First-principles data

Within PET-OMat-S (machine-learned potential), BiSnSc₄N₂ (space group P-6m2) is found to have a unit cell volume of 140.8 Å³ and a number of atoms in the cell of 8.